Computed values

[r2SCAN] Zr2Sb2N [P-3m1]: unit cell volume (Z = 1) = 106.3 Å³